Computed values

Compound, Space group, Method, Result
GaV2O5, "P-1, No. 2", r2SCAN+U, unit cell volume 492.5 Å³; number of formula units Z 6
Hf2Ti3Pt, R-3m, HSEsol, unit cell volume (hexagonal axes) 321.5 Å³; number of atoms in the cell 18
Cu4Rh2Al9, "R3, No. 146", PET-OMat-S (machine-learned potential), unit cell volume (hexagonal axes) 683.7 Å³; number of formula units Z 3; volume per atom 15.19 Å³
Si2H5Cl3, "P1, No. 1", r2SCAN+D4, unit cell volume 187.0 Å³; number of atoms in the cell 10; volume per atom 18.70 Å³
iron tungstate, "P-1, No. 2", r2SCAN+U, unit cell volume (Z = 2) 135.4 Å³
stannite-type copper cobalt tin sulfide, -, SevenNet-0 (machine-learned potential), unit cell volume 314.4 Å³; number of formula units Z 2; volume per atom 19.65 Å³
filled skutterudite CeFe4P12, Im-3, AM05, unit cell volume 451.9 Å³; number of atoms in the cell 34
Pd3Zn2Al, "Cmmm, No. 65", PBEsol, unit cell volume 166.0 Å³; number of atoms in the cell 12; volume per atom 13.84 Å³